- CaNi4Zn (P-6m2): r²SCAN bulk modulus 125 GPa
- monoclinic Ba2S2Se2Sn (P21/m, no. 11): r2SCAN and r2SCAN+rVV10 electronic permittivity 5.08, ionic permittivity 10.1, refractive index 2.25, birefringence 0.057, reflectance below the gap 0.149, electronic polarisability 29.5 Å³ per formula unit
- tetragonal CuH3Pd5Zn (I4mm, no. 107): r2SCAN+rVV10 density 10.48 g/cm³, energy above competing phases 31 meV/atom, cohesive energy 3.71 eV/atom, states at Fermi level 0.20 per eV per atom
- monoclinic ordered GeSe0.8S0.2 (C2/m, no. 12): HSE06 + spin-orbit coupling undoped conductivity over relaxation time (third, 300 K) 0.093 ×10¹⁸ per Ω m s, undoped conductivity over relaxation time (third, 600 K) 1.1 ×10¹⁸ per Ω m s, undoped conductivity over relaxation time (third, 900 K) 3.3 ×10¹⁸ per Ω m s
- hexagonal Fe3Nb2Ru (P63/mmc, no. 194): r²SCAN reflectance (450 nm) 58 %, reflectance (550 nm) 61 %, reflectance (633 nm) 62 %, reflectance (650 nm) 63 %
- rhombohedral LaO12Tc3 (R3c, no. 161): r²SCAN electrons per atom (filled shells, O 2p) 4.6, band centre from the valence band top (filled shells, O 2p) -1.54 eV
- half-Heusler ScNiSb (F-43m): PBEsol energy of formation -0.95 eV/atom
- orthorhombic Pd2RhZr3 (Cmmm, no. 65): r²SCAN electrons per atom (filled shells, Zr 4d) 2.9, band centre from the Fermi level (filled shells, Zr 4d) -2.54 eV, electrons per atom (filled shells, Rh 4d) 8.3, band centre from the Fermi level (filled shells, Rh 4d) -3.31 eV, electrons per atom (filled shells, Pd 4d) 9.2, band centre from the Fermi level (filled shells, Pd 4d) -3.78 eV
- W0.5Mo0.5S2/ZrSe2 heterobilayer: r2SCAN+rVV10 with HSE06 band edges electron barrier from the lower sheet into the upper 0.896 eV
- tetragonal Mo2V (I4/mmm, no. 139): r²SCAN density of states within about 0.2 eV of the Fermi level 0.484 states/eV per atom, mean Fermi velocity 7.106 10⁵ m/s, shear modulus (Hill average) 102.2 GPa, Young's modulus (Hill average) 269.8 GPa, elastic constant C11 449.6 GPa, elastic constant C12 144.8 GPa
- tetragonal Ga8RuY2 (P4/mmm, no. 123): r²SCAN colour CIELAB (L*) 84, colour CIELAB (a*) -1, colour CIELAB (b*) 2, colour CIELAB (C*) 3
- cubic AgAlMgPd (F-43m, no. 216): r²SCAN electrons per atom (filled shells, Pd 4d) 9.5, band centre from the Fermi level (filled shells, Pd 4d) -3.47 eV, electrons per atom (filled shells, Ag 4d) 9.8, band centre from the Fermi level (filled shells, Ag 4d) -5.87 eV, electrons per atom (filled shells, Al 3p) 2.8, band centre from the Fermi level (filled shells, Al 3p) -3.29 eV
- tetragonal AuPt2Zn (I-4m2, no. 119): r²SCAN density of states within about 0.2 eV of the Fermi level 0.525 states/eV per atom, mean Fermi velocity 4.774 10⁵ m/s
- monoclinic Ca2O10PbSi2Sn(120) slab (P21, no. 4): r²SCAN (remark: may be polar) surface energy 1.08 J/m2
- triclinic InO6V2 (P-1, no. 2): r2SCAN+U elastic constant (C11) 224 GPa, elastic constant (C12) 92.2 GPa, elastic constant (C13) 116 GPa, elastic constant (C22) 194 GPa, elastic constant (C23) 99.5 GPa, elastic constant (C33) 291 GPa
- CuInCr4S8 (F-43m): r²SCAN mean phonon frequency (Cu) 121 cm-1, mean phonon frequency (In) 136 cm-1, mean phonon frequency (Cr) 231 cm-1, mean phonon frequency (S) 278 cm-1